bixbyite yttrium oxide, Ho-for-Y substitution (Ho_Y), site 24d at 0.28 0 0.25, in the growth that favours it most by r²SCAN with HSE06 band edges (remark: further charges may be stable) → formation energy with Fermi level at valence band top (charge 0) 0.10 eV